[GGA-PBEsol] Ca3 S4 Sr1 (space group Cmmm): unit-cell volume = 374.4 Å³, number of formula units Z = 2
[GGA-PBEsol] zinc-blende CdSe (space group F-43m): unit-cell volume = 226.0 Å³, number of formula units Z = 4
[r²SCAN+U] Ca1 Mo2 O4 (space group Cmcm): volume of the conventional unit cell (28 atoms) = 335.7 Å³
[GGA-PBEsol] Ge2 Ni2 Sm1 (space group I4/mmm): unit cell volume = 162.7 Å³, number of atoms in the cell = 10
[HSE] zircon-type ScVO4 (space group I41/amd): volume of the conventional unit cell (Z = 4) = 279.9 Å³
[r²SCAN] O6 Rh1 Sc3 (space group R-3): volume of the unit cell (hexagonal axes) = 697.2 Å³, number of formula units Z = 6, volume per atom = 11.62 Å³
[r²SCAN] Be1 S4 Zn3 (space group P-43m): volume of the conventional unit cell = 145.5 Å³, number of formula units Z = 1
[r²SCAN+rVV10] Cu3 Ti1 Zr2 (space group P4/mmm): conventional cell volume = 97.05 Å³, number of atoms in the cell = 6, volume per atom = 16.17 Å³
[GGA-PBE] HfZr3N4 (space group Cmmm): unit-cell volume (16 atoms) = 192.4 Å³
[r²SCAN+rVV10] Ag1 Fe2 Li1 Te4 (space group I-4): unit-cell volume (16 atoms) = 460.0 Å³
[r²SCAN+U] Bi2 Fe1 O6 Sc1 (space group Pc): unit-cell volume = 264.4 Å³, number of atoms in the cell = 20
[PET-MAD-S 1.6 (machine-learned potential)] N3 Ti4 (space group Cmmm): volume of the unit cell = 150.4 Å³, number of atoms in the cell = 14